Task: estimate the r2SCAN+U result for Ca1 Co1 F6 Na1 (C2).
Answer: average net Bader charge per Na atom 0.91 e, average net Bader charge per Ca atom 1.71 e, average net Bader charge per Co atom 2.00 e and average net Bader charge per F atom -0.77 e

Task: estimate the DFT (r2SCAN) result for La1 Rh1 Se1 (P3m1).
Answer: average net Bader charge per La atom 1.59 e, average net Bader charge per Rh atom -0.70 e and average net Bader charge per Se atom -0.89 e

Task: estimate the r2SCAN+U result for O7 P2 V1 Zn1 (P-1).
Answer: average net Bader charge per Zn atom 1.45 e, average net Bader charge per V atom 1.60 e, average net Bader charge per P atom 3.89 e and average net Bader charge per O atom -1.55 e

Q: What does DFT (r2SCAN) give for Mn2 N8 Pt1 Sr8 (C2/m)?
A: The average net Bader charge per Sr atom is 1.44 e, the average net Bader charge per Mn atom is 0.87 e, the average net Bader charge per Pt atom is -0.50 e and the average net Bader charge per N atom is -1.60 e.

Q: What does DFT (r2SCAN) give for As1 Ba1 O1 Zn1 (P-3m1)?
A: The average net Bader charge per Ba atom is 1.45 e, the average net Bader charge per Zn atom is 0.63 e, the average net Bader charge per As atom is -0.69 e and the average net Bader charge per O atom is -1.40 e.

Q: What does DFT (r2SCAN) give for La6Sn2CO (Fm-3m)?
A: The average net Bader charge per La atom is 1.26 e, the average net Bader charge per Sn atom is -1.99 e, the average net Bader charge per C atom is -2.07 e and the average net Bader charge per O atom is -1.48 e.

Q: What does DFT (r2SCAN) give for Pd3 Yb1 (Pm-3m)?
A: The average net Bader charge per Yb atom is 1.53 e and the average net Bader charge per Pd atom is -0.51 e.

Task: estimate the DFT (r2SCAN) result for diiron boride (Fddd).
Answer: average net Bader charge per Fe atom 0.35 e and average net Bader charge per B atom -0.70 e

Task: estimate the r2SCAN+U+rVV10 result for Br6 K4 Ni1 (R-3c).
Answer: average net Bader charge per K atom 0.84 e, average net Bader charge per Ni atom 1.04 e and average net Bader charge per Br atom -0.74 e

Q: What does r2SCAN+rVV10 give for Se6 Sn1 Sr5 (C2/m)?
A: The average net Bader charge per Sr atom is 1.50 e, the average net Bader charge per Sn atom is 0.95 e and the average net Bader charge per Se atom is -1.41 e.

Task: estimate the DFT (r2SCAN) result for Pt3 Sn4 (R-3m).
Answer: average net Bader charge per Pt atom -1.06 e and average net Bader charge per Sn atom 0.80 e

Q: What does DFT (r2SCAN) give for Mn1 Pt2 (I41/amd)?
A: The average net Bader charge per Mn atom is 1.04 e and the average net Bader charge per Pt atom is -0.52 e.

Q: What does r2SCAN+U give for Sr4Ti4O11 (Pmm2)?
A: The average net Bader charge per Sr atom is 1.60 e, the average net Bader charge per Ti atom is 2.15 e and the average net Bader charge per O atom is -1.36 e.

Task: estimate the DFT (r2SCAN) result for Ni9SbAs2 (P4/mmm).
Answer: average net Bader charge per Ni atom 0.01 e, average net Bader charge per Sb atom 0.31 e and average net Bader charge per As atom -0.21 e

Q: What does r2SCAN+rVV10 give for As1 In1 Te1 Zn1 (R3m)?
A: The average net Bader charge per Zn atom is 0.59 e, the average net Bader charge per In atom is 0.84 e, the average net Bader charge per As atom is -0.81 e and the average net Bader charge per Te atom is -0.62 e.

Task: estimate the DFT (r2SCAN) result for Rh2 Zn1 Zr2 (Immm).
Answer: average net Bader charge per Zr atom 1.55 e, average net Bader charge per Rh atom -1.53 e and average net Bader charge per Zn atom -0.05 e